First-principles data

Fe₃Sb₄U₃ (space group I4̄3d, cubic) / GGA-PBE / unit-cell volume (Z = 4) 812.4 Å³
ordered Si₀.₅Ge₀.₅ (space group P6̄m2, hexagonal) / PET-OMat-S (machine-learned potential) / cell volume V 87.84 Å³ / number of atoms in the cell 4
Al₂GaInN₃Sb (space group Pm, monoclinic) / DFT-LDA / volume of the conventional unit cell 131.0 Å³ / number of formula units Z 1 / volume per atom 16.38 Å³
AgMo7 (space group Im-3m) / GGA-PBEsol / unit-cell volume 247.1 Å³ / number of formula units Z 2 / volume per atom 15.44 Å³